DFT results

- cubic BaF2 (Fm-3m), Na on Ba's site: r2SCAN with HSE06 band edges (remark: further charges may be stable) ZPL energy for electron capture by the 0 charge state 5.96 eV, Franck-Condon shift d$_{FC}$ for capture of an electron by a center of charge 0 2.80 eV, average phonon energy for electron capture in charge state 0 45 meV, lower limit of the Huang-Rhys parameter for electron capture at q = 0 61.7, classical energy barrier to non-radiative electron capture by the defect in charge state 0 0.89 eV, vertical emission energy for radiative electron capture by the 0 state 3.16 eV
- Cd$_{2}$P$_{6}$O$_{17}$ (#14), substitutional C on the O site, site 2a at 0 0 0: r2SCAN with HSE06 band edges (remark: By its imaginary polar vibration the perfect crystal would distort at 0 K, and these numbers are for the undistorted form) zero-phonon line (ZPL) for hole capture at q = -1 3.57 eV, relaxation energy for hole capture in charge state -1 1.69 eV, average phonon energy for hole capture in charge state -1 57 meV, classical hole capture barrier (q = -1) 0.52 eV, E$_{em}$ (radiative h⁺ capture, initial charge -1) 1.88 eV, free-to-bound emission linewidth at 300 K (hole capture in charge state -1) 0.81 eV
- ordered Cd$_{0.875}$Zn$_{0.125}$Te (#216), Te vacancy, site 16e at 0.38 0.38 0.38: r2SCAN+rVV10 with HSE06 band edges (remark: further charges may be stable) zero-phonon line (ZPL) for hole capture at q = +1 1.19 eV
- calcium thiocyanate (#15), substitutional La on the Ca site: r2SCAN with HSE06 band edges (remark: further charges may be stable) zero-phonon line (ZPL) for hole capture at q = -1 3.33 eV, average phonon energy for hole capture in charge state -1 86 meV, free-to-bound emission linewidth at 300 K (hole capture in charge state -1) 0.71 eV